Calculated properties

compound  symmetry  system  functional  electronic heat capacity coefficient γ [mJ/(mol K²)]
tetragonal chromium phosphide (CrP)  No. 109  in the unit cell of VP  PBEsol+DMFT  8.450
trigonal PdCo4Pt  No. 156  in the unit cell of FeCo4Pd  PBEsol+DMFT  91.26
tetragonal AlRu4Ti3  No. 139  (100) face, thickness t = 6.4 Å  PBEsol+DMFT  17.240
tetragonal Al5CoIr4  No. 123  (110) face, thickness t = 8.4 Å  PBEsol+DMFT  15.68
V11Co  Immm  +1.2% uniaxial strain along [001]  PBEsol+DMFT  44.26
orthorhombic NiCoRuV  No. 47  in the unit cell of VRuCoPt  PBEsol+DMFT  21.476
orthorhombic Pd4ZrHf2Ge2Si2  No. 71  -  PBEsol+DMFT  4.82
tetragonal W4VTa3  No. 123  (110) face, thickness t = 4.5 Å  PBEsol+DMFT  22.000
trigonal MoZrSe3Te  No. 156  [1-100]–[0001] shear strain: +4.5%  PBEsol+DMFT  5.070
tetragonal Al3Co4Ge  No. 123  under 10 GPa pressure  PBEsol+DMFT  20.608
orthorhombic RuMn3Ti4  No. 47  -  PBEsol+DMFT  22.936
tetragonal Pd9HfSi2  No. 123  -  PBEsol+DMFT  6.12